Simulation summary

ordered Cu₂CdSiTe₁.₅Se₂.₅ (Cm, No. 8) / PET-MAD-S 1.6 (machine-learned potential) / unit cell volume (32 atoms) 796.3 Å³ / volume per atom 24.89 Å³
ZrSiO₄ (P3̄m1, No. 164) / WC / unit cell volume 273.4 Å³ / number of formula units Z 2
NiCo₄ (I4/m, No. 87) / SevenNet-0 (machine-learned potential) / unit cell volume (Z = 2) 109.7 Å³
MnFeSe2I (P21/c) / r2SCAN+rVV10 / unit cell volume (Z = 4) 504.2 Å³ / volume per atom 25.21 Å³